Simulation summary

crystal	space group	system	functional	remark	result
AcURu₂	#166	-	DFT-r2SCAN	-	density of states at the Fermi level 0.64 per eV per atom
Fe2Pt3Al	Cmmm	-	DFT-r2SCAN	-	cell volume per atom 14 Å³ per atom
Ca2VN3	C2/c	(10-1) surface, ending in CaV over CaN2	DFT-r2SCAN	-	surface energy σ 1.2 J/m2
Na4B2O5	C2/c	-	r²SCAN shifted to the HSE06 gap	-	589 nm index of refraction with vibration direction nearly normal to (001) 1.52; refractive index n along [010] at λ = 589 nm 1.54; refractive index at 589 nm for light polarized at 4° to a 1.56
BaAg₂GaSn	#129	magnesium at the tin position (Mg_Sn), Mg doping level: 25%	r²SCAN+SOC	doubtful	DOS near E_F (about ±0.4 eV) 0.454 states/eV per atom
crystalline Ru3Ti on amorphous Al2O3 with 7 O/nm² between them	-	-	DFT-r2SCAN	a learned potential made the glass	work function Φ of the detached electrode 5.001 eV; unrelaxed work of adhesion 2.363 J/m2
Pd7As2Se2	C2/m	-	DFT-r2SCAN	-	optical absorption per unit volume of a small spherical particle in water between 400 and 700 nm 19 μm²/μm³; optical absorption per unit volume of a small spherical particle in water between 700 and 1350 nm 5.5 μm²/μm³
ScSbNi₂O₆	#146	-1.5% (11-20) biaxial strain	r²SCAN+rVV10	not the ground state	net magnetic moment μ 0.4 Bohr magnetons per atom